Simulation summary

r²SCAN predicts that tetragonal Bi1 In3 Te2 (#139) has an a-axis resistivity at 300 K of 21 μΩ-cm and a c-axis resistivity at 300 K of 35 μΩ-cm. r²SCAN gives tetragonal Nd1 Rh1 Si3 (#107) an a-axis resistivity at 300 K of 28 μΩ-cm and a c-axis resistivity at 300 K of 35 μΩ-cm.